formula & symmetry & method & remark & result \\
\hline
Li4CaCdSn2 & R-3m & GGA-PBEsol & - & conventional cell volume (hexagonal axes) 470.2 Å³; number of atoms in the cell 24 \\
CdRh$_7$ & Fm$\bar{3}$m, no. 225 & r²SCAN & - & unit cell volume 457.2 Å³; number of atoms in the cell 32 \\
InPt$_6$Y$_{12}$ & Im$\bar{3}$, no. 204 & r²SCAN & - & cell volume V (Z = 2) 997.1 Å³ \\
AlCd$_8$ & I4/mmm, no. 139 & LDA & - & volume of the conventional unit cell (Z = 2) 353.9 Å³; volume per atom 19.66 Å³ \\
HgMgHF3 & No. 63 & GGA-PBEsol & - & unit cell volume 318.6 Å³; number of atoms in the cell 24; volume per atom 13.27 Å³ \\
InGaHfS5 & R3m & r2SCAN+rVV10 & - & unit-cell volume (hexagonal axes) 535.7 Å³; number of formula units Z 3 \\
InAu$_2$Y$_2$ & P4/mbm, no. 127 & r²SCAN & - & unit cell volume (Z = 2) 234.4 Å³ \\
Cu$_3$Au$_4$ & Immm, no. 71 & GGA-PBEsol & - & unit cell volume 205.0 Å³; number of formula units Z 2 \\
PbCu2GeO4 & I222 & MACE-MPA-0 (machine-learned potential) & - & unit cell volume 220.5 Å³; number of atoms in the cell 16; volume per atom 13.78 Å³ \\
ZrHfC$_2$ & P4/mmm, no. 123 & PET-OMAD-S (machine-learned potential) & - & unit cell volume 49.95 Å³; number of formula units Z 1 \\
Sc$_3$Ga$_2$N$_5$ & C2/m, no. 12 & PET-MAD-S 1.6 (machine-learned potential) & - & unit cell volume (20 atoms) 211.8 Å³; volume per atom 10.59 Å³ \\
Zn$_4$La & Cmcm, no. 63 & SevenNet-l3i5 (machine-learned potential) & doubtful & unit cell volume (20 atoms) 398.7 Å³ \\
GeNb3Se3 & P63/m & GGA-PBEsol & - & cell volume (14 atoms) 299.0 Å³ \\
GaCo$_2$Mn$_4$Si & P$\bar{4}$m2, no. 115 & PET-OMat-S (machine-learned potential) & - & unit-cell volume (8 atoms) 92.04 Å³; volume per atom 11.51 Å³ \\
AlLuN$_2$ & P4/mmm, no. 123 & MACE-MPA-0 (machine-learned potential) & - & unit-cell volume 45.29 Å³; number of formula units Z 1 \\
Ti5HfSb2 & P-4m2 & LDA & - & unit-cell volume 137.9 Å³; number of atoms in the cell 8 \\
VAu4 & I4/m & SevenNet-l3i5 (machine-learned potential) & - & volume of the conventional unit cell 173.5 Å³; number of atoms in the cell 10 \\
Sc$_4$ZnCdO$_8$ & F$\bar{4}$3m, no. 216 & GGA-PBEsol & - & unit cell volume 693.4 Å³; number of formula units Z 4 \\
SnPb$_3$Se$_4$ & R$\bar{3}$m, no. 166 & BEEF-vdW & - & cell volume (hexagonal axes, 24 atoms) 729.6 Å³; volume per atom 30.40 Å³ \\
AlGaIn2As4 & No. 25 & r2SCAN+D3(BJ) & - & unit cell volume 201.2 Å³; number of formula units Z 1; volume per atom 25.15 Å³ \\
IrHfCa & P4/nmm, no. 129 & LDA & - & unit cell volume (Z = 2) 138.1 Å³; volume per atom 23.01 Å³ \\
TaLaO$_4$ & P2/c, no. 13 & r²SCAN & - & unit cell volume 165.7 Å³; number of atoms in the cell 12 \\
Cu$_2$Zr$_2$As$_3$ & P6$_3$/mmc, no. 194 & r²SCAN & - & unit cell volume (14 atoms) 255.2 Å³ \\
Mg$_2$TeSe & P$\bar{4}$m2, no. 115 & r²SCAN & - & cell volume V 119.4 Å³; number of formula units Z 1; volume per atom 29.86 Å³ \\